tetragonal SrCa2CuFe2O7 (P4/mmm) by r2SCAN+U => cell volume 157.3 Å³, number of formula units Z 1
triclinic V2O5 (vanadium pentoxide) (P-1) by DFT-PBEsol (remark: doubtful: it relaxed to a cell whose proportions differ from the given one's by over 8%) => cell volume 88.71 Å³, number of formula units Z 1, volume per atom 12.67 Å³